First-principles data

With r2SCAN+rVV10, we obtain for monoclinic MnNbSe₅ (space group P2₁/m, No. 11) a sliding energy barrier of 3.96 meV/Å² and a barrier height for layer gliding (at the higher-barrier gap where there are two) of 3.96 meV/Å².